Computed values

[DFT (r2SCAN)] monoclinic W5Ti2CsSi14N28(010) surface [Pm]: adsorption energy E_ads of O at the r2SCAN level = 3.27 eV